## Li2TiN2 (P-3m1)
GGA-PBEsol results
volume of the conventional unit cell: 43.39 Å³
number of atoms in the cell: 5
volume per atom: 8.679 Å³

## D011 NiAl3
r²SCAN results
unit cell volume: 229.1 Å³
number of formula units Z: 4

## BaCaTi2O6 (P4/mmm)
AM05 results
unit-cell volume: 120.3 Å³
number of atoms in the cell: 10

## Y2H2Se3S (Pm)
r2SCAN+D3(BJ) results
volume of the conventional unit cell: 188.3 Å³
number of atoms in the cell: 8